DFT results

Q: What does rigid-ion Morse (force field) give for TiSiO₄ [P2]?
A: The cell volume V (Z = 3) is 279.6 Å³.